Compound, Symmetry, System, Theory, Remark, Result, observed
AuNa5As2, R-3m, -, r2SCAN, -, r2SCAN band gap without spin-orbit coupling 0.70 eV, -
Sc3NiZn2, Cmmm, -, r2SCAN, -, elastic tensor component C11 162 GPa; elastic tensor component C12 36.3 GPa; elastic tensor component C13 69.7 GPa; elastic tensor component C22 169 GPa; elastic tensor component C23 72.7 GPa; elastic tensor component C33 134 GPa, -
amorphous S71Si29, -, -, r2SCAN+rVV10, a learned potential made the glass; this method failed its lab check; its conductivities tend to be low, vibrational thermal conductivity at 100 K in the Allen–Feldman model 0.163 W/m·K; vibrational thermal conductivity at 150 K in the Allen–Feldman model 0.192 W/m·K; vibrational thermal conductivity at 200 K in the Allen–Feldman model 0.211 W/m·K; vibrational thermal conductivity at 250 K in the Allen–Feldman model 0.224 W/m·K; vibrational thermal conductivity at 400 K in the Allen–Feldman model 0.243 W/m·K; vibrational thermal conductivity at 500 K in the Allen–Feldman model 0.248 W/m·K, -
TmBi2O4I, P4/mmm, -, r2SCAN shifted to the HSE06 gap, -, static refractive index n(0) 2.41; high-frequency relative permittivity 5.80; optical constant n at 589 nm 2.55; long-wavelength Δn 0.068; birefringence Δn at 589 nm 0.085; photon energy at which the direct absorption coefficient reaches 1 μm⁻¹ 2.78 eV, -
MoMn2Co, Fm-3m, -, r2SCAN, -, saturation magnetization 1.19 T; degree of spin polarisation at the Fermi energy 29 %, -
L12 CoNi3, -, "(001) biaxial strain, ε = +2.4%", HSE06, "doubtful: the cells may be in different spin or electronic states, so their differences needn't come from the stated change", net magnetization 1.20 μB/atom, "unstrained CoNi3 (Fm-3m): saturation moment per atom = 0.9 μB (extrapolated to 0 K and infinite field, magnetic induction)"
F-43m CdTe(100) grown on Fm-3m PbS(100), -, -, r2SCAN+rVV10, -, work of interfacial separation 0.43 J/m²; shortest distance across the interface 2.64 angstrom; interfacial dipole 0.87 eV, -
W2LaO7, I4/mmm, -, r2SCAN, -, volume 12.6 Å^3/atom, -